formula, symmetry, method, formation energy [eV atom⁻¹]
CaRu2P2, I4/mmm, r²SCAN+rVV10, -1.0
Hf2TiTe6, P-3m1, r²SCAN+rVV10+SOC, -0.9
C24H24Cl6Cu2N4O8, P-1, r²SCAN+rVV10, -0.3
GeAs2Se5, C2, r²SCAN+rVV10, -0.2